Computed values

L12 Cu3Ag was studied in phonons alone in r2SCAN, at 300 K, where its r2SCAN electron mean free path at 300 K, including any spin-orbit correction equals 32.4 nm and its phonon-limited electrical resistivity at 300 K (r2SCAN, including any spin-orbit correction) equals 2.52 μΩ·cm.
Sc5GeTe4 (space group I4/m) was studied in the Boltzmann equation for a metal (on r2SCAN's electron-phonon coupling, with PBEsol's spin-orbit correction), where its r2SCAN electron mean free path at 300 K, including any spin-orbit correction equals 4.8 nm, its electron-phonon resistivity ρe-ph at T = 300 K equals 43.13 μΩ·cm, its ρ(300 K) for 8 nm × 8 nm wire (r2SCAN, SOC-corrected where applicable) equals 43.4 μΩ·cm, its Drude momentum relaxation time of electrons at 300 K in r2SCAN, with any spin-orbit coupling correction included equals 10.3 fs, its ρ_max/ρ_min over directions (r2SCAN, SOC-corrected where applicable) equals 1.60 and its lowest principal value of ρe-ph at 300 K from r2SCAN with any correction for spin-orbit interaction equals 32.40 μΩ·cm.
HfTa2N (space group P4/nmm, no. 129) was studied in the Boltzmann equation for a metal (on r2SCAN's electron-phonon coupling, with PBEsol's spin-orbit correction), where its r2SCAN electron mean free path at 300 K, including any spin-orbit correction equals 3.5 nm, its phonon-limited electrical resistivity at 300 K (r2SCAN, including any spin-orbit correction) equals 37.66 μΩ·cm, its ρ(300 K) for 8 nm × 8 nm wire (r2SCAN, SOC-corrected where applicable) equals 43.8 μΩ·cm, its Drude momentum relaxation time of electrons at 300 K in r2SCAN, with any spin-orbit coupling correction included equals 6.7 fs, its ρ_max/ρ_min over directions (r2SCAN, SOC-corrected where applicable) equals 1.83 and its lowest principal value of ρe-ph at 300 K from r2SCAN with any correction for spin-orbit interaction equals 31.98 μΩ·cm.
Within the Boltzmann equation for a metal (on r2SCAN's electron-phonon coupling, with PBEsol's spin-orbit correction), LaIrPO (space group P4/nmm) is found to have a r2SCAN electron mean free path at 300 K, including any spin-orbit correction of 5.0 nm, a phonon-limited electrical resistivity at 300 K (r2SCAN, including any spin-orbit correction) of 48.03 μΩ·cm, a ρ(300 K) for 8 nm × 8 nm wire (r2SCAN, SOC-corrected where applicable) of 43.0 μΩ·cm, an electron mean free time in the Drude model at 300 K of 9.8 fs, a ρ_max/ρ_min over directions (r2SCAN, SOC-corrected where applicable) of 29.60 and a lowest principal value of ρe-ph at 300 K from r2SCAN with any correction for spin-orbit interaction of 32.56 μΩ·cm.
CaY (space group R-3m, no. 166) was studied in phonons alone in r2SCAN, at 300 K, where its r2SCAN electron mean free path at 300 K, including any spin-orbit correction equals 4.4 nm and its phonon-limited electrical resistivity at 300 K (r2SCAN, including any spin-orbit correction) equals 96.24 μΩ·cm.
Within the Boltzmann equation for a metal (on r2SCAN's electron-phonon coupling, with PBEsol's spin-orbit correction), V8Sn (space group I4/mmm, no. 139) is found to have a r2SCAN electron mean free path at 300 K, including any spin-orbit correction of 1.7 nm, an electron-phonon resistivity ρe-ph at T = 300 K of 82.13 μΩ·cm, a ρ(300 K) for 8 nm × 8 nm wire (r2SCAN, SOC-corrected where applicable) of 47.3 μΩ·cm, a Drude momentum relaxation time of electrons at 300 K in r2SCAN, with any spin-orbit coupling correction included of 5.2 fs, a ρ_max/ρ_min over directions (r2SCAN, SOC-corrected where applicable) of 3.70 and a lowest principal value of ρe-ph at 300 K from r2SCAN with any correction for spin-orbit interaction of 42.18 μΩ·cm.
Within phonons alone in r2SCAN, at 300 K, famatinite-type Cu3AsSe4 is found to have a r2SCAN electron mean free path at 300 K, including any spin-orbit correction of 7.9 nm and a phonon-limited electrical resistivity at 300 K (r2SCAN, including any spin-orbit correction) of 70.37 μΩ·cm.
Zr2Ge (space group I4/mcm, no. 140) was studied in phonons alone in r2SCAN, at 300 K, where its r2SCAN electron mean free path at 300 K, including any spin-orbit correction equals 8.9 nm and its phonon-limited electrical resistivity at 300 K (r2SCAN, including any spin-orbit correction) equals 21.37 μΩ·cm.